First-principles data

Formula, Space group, Theory, Result
SrPdAl11, C2/m, r2SCAN, main component Vzz of the EFG tensor at Sr -1.11 ×10²¹ V/m²; strontium electric field gradient (EFG) asymmetry parameter 0.76; absolute value of eQV_zz/h at the strontium nucleus 8.21 MHz; Sr NQR frequency ν_NQR (highest line) 1.30 MHz
TiAgB, R-3m, r2SCAN, main component Vzz of the EFG tensor at Ti 2.67 ×10²¹ V/m²; titanium electric field gradient (EFG) asymmetry parameter 0.00; absolute value of eQV_zz/h at the titanium nucleus 15.9 MHz; Ti NQR frequency ν_NQR (highest line) 3.41 MHz; main component Vzz of the EFG tensor at Ag -0.06 ×10²¹ V/m²; silver electric field gradient (EFG) asymmetry parameter 0.00
C3H8ClNO4, "P21/c, #14", r²SCAN+rVV10, main component Vzz of the EFG tensor at N 1.79 ×10²¹ V/m²; nitrogen electric field gradient (EFG) asymmetry parameter 0.37; absolute value of eQV_zz/h at the nitrogen nucleus 0.887 MHz; N NQR frequency ν_NQR (highest line) 0.747 MHz; main component Vzz of the EFG tensor at Cl -0.99 ×10²¹ V/m²; chlorine electric field gradient (EFG) asymmetry parameter 0.92
CrFe4Al3, "P4/mmm, #123", r2SCAN, main component Vzz of the EFG tensor at Cr 0.76 ×10²¹ V/m²; chromium electric field gradient (EFG) asymmetry parameter 0.00; absolute value of eQV_zz/h at the chromium nucleus 2.75 MHz; Cr NQR frequency ν_NQR (highest line) 1.37 MHz
LiAg2Cl6, "P21/c, #14", r²SCAN+rVV10, main component Vzz of the EFG tensor at Li 0.17 ×10²¹ V/m²; lithium electric field gradient (EFG) asymmetry parameter 0.16; absolute value of eQV_zz/h at the lithium nucleus 0.164 MHz; Li NQR frequency ν_NQR (highest line) 0.082 MHz; main component Vzz of the EFG tensor at Ag -9.27 ×10²¹ V/m²; silver electric field gradient (EFG) asymmetry parameter 0.09
Sr3AuGa3Ge2, "P-62m, #189", r2SCAN, main component Vzz of the EFG tensor at Sr 2.49 ×10²¹ V/m²; strontium electric field gradient (EFG) asymmetry parameter 0.54; absolute value of eQV_zz/h at the strontium nucleus 18.4 MHz; Sr NQR frequency ν_NQR (highest line) 2.99 MHz; main component Vzz of the EFG tensor at Ga -4.28 ×10²¹ V/m²; gallium electric field gradient (EFG) asymmetry parameter 0.02
Cs2ThCl6, P-3m1, r²SCAN+rVV10, main component Vzz of the EFG tensor at Cs -2.06 ×10²¹ V/m²; cesium electric field gradient (EFG) asymmetry parameter 0.00; absolute value of eQV_zz/h at the cesium nucleus 0.170 MHz; Cs NQR frequency ν_NQR (highest line) 0.037 MHz; main component Vzz of the EFG tensor at Th 10.2 ×10²¹ V/m²; thorium electric field gradient (EFG) asymmetry parameter 0.00
Pd4Ag4Au5, "I4/m, #87", r2SCAN, main component Vzz of the EFG tensor at Pd 1.18 ×10²¹ V/m²; palladium electric field gradient (EFG) asymmetry parameter 0.16; absolute value of eQV_zz/h at the palladium nucleus 18.8 MHz; Pd NQR frequency ν_NQR (highest line) 5.60 MHz; main component Vzz of the EFG tensor at Ag -1.32 ×10²¹ V/m²
V2RuPt8, "C2/m, #12", r2SCAN, main component Vzz of the EFG tensor at V -1.64 ×10²¹ V/m²; absolute value of eQV_zz/h at the vanadium nucleus 2.07 MHz; V NQR frequency ν_NQR (highest line) 0.443 MHz; main component Vzz of the EFG tensor at Ru -2.12 ×10²¹ V/m²
BaAgP, "P213, #198", r²SCAN+rVV10, main component Vzz of the EFG tensor at P -4.17 ×10²¹ V/m²; phosphorus electric field gradient (EFG) asymmetry parameter 0.00
Ti6MoRu, "I4/mmm, #139", r2SCAN, main component Vzz of the EFG tensor at Mo 0.96 ×10²¹ V/m²; molybdenum electric field gradient (EFG) asymmetry parameter 0.00; absolute value of eQV_zz/h at the molybdenum nucleus 0.513 MHz; Mo NQR frequency ν_NQR (highest line) 0.154 MHz; main component Vzz of the EFG tensor at Ru 1.53 ×10²¹ V/m²; ruthenium electric field gradient (EFG) asymmetry parameter 0.00
Ru2AuAl3, "Cmmm, #65", r2SCAN, main component Vzz of the EFG tensor at Ru 0.60 ×10²¹ V/m²; absolute value of eQV_zz/h at the ruthenium nucleus 6.69 MHz; Ru NQR frequency ν_NQR (highest line) 1.99 MHz
Ir2ZrAl, "I4/mmm, #139", r2SCAN, main component Vzz of the EFG tensor at Zr -0.34 ×10²¹ V/m²; zirconium electric field gradient (EFG) asymmetry parameter 0.00; absolute value of eQV_zz/h at the zirconium nucleus 1.46 MHz; Zr NQR frequency ν_NQR (highest line) 0.437 MHz; main component Vzz of the EFG tensor at Al 0.44 ×10²¹ V/m²; aluminum electric field gradient (EFG) asymmetry parameter 0.00
Ba4SrIn5Sn, "P-6m2, #187", r2SCAN, main component Vzz of the EFG tensor at Sr -4.13 ×10²¹ V/m²; strontium electric field gradient (EFG) asymmetry parameter 0.00; absolute value of eQV_zz/h at the strontium nucleus 30.4 MHz; Sr NQR frequency ν_NQR (highest line) 5.07 MHz; main component Vzz of the EFG tensor at Sn -4.15 ×10²¹ V/m²; tin electric field gradient (EFG) asymmetry parameter 0.00
Ba2CaCrO6, "Fm-3m, #225", r2SCAN, main component Vzz of the EFG tensor at Ba 0.00 ×10²¹ V/m²; main component Vzz of the EFG tensor at Ca 0.00 ×10²¹ V/m²; main component Vzz of the EFG tensor at Cr 0.00 ×10²¹ V/m²; main component Vzz of the EFG tensor at O 2.52 ×10²¹ V/m²; oxygen electric field gradient (EFG) asymmetry parameter 0.00; absolute value of eQV_zz/h at the oxygen nucleus 1.56 MHz
BaLaS2F, "P4/nmm, #129", r²SCAN+rVV10, main component Vzz of the EFG tensor at Ba 4.04 ×10²¹ V/m²; barium electric field gradient (EFG) asymmetry parameter 0.00; absolute value of eQV_zz/h at the barium nucleus 23.0 MHz; Ba NQR frequency ν_NQR (highest line) 11.5 MHz; main component Vzz of the EFG tensor at La -13.1 ×10²¹ V/m²; lanthanum electric field gradient (EFG) asymmetry parameter 0.00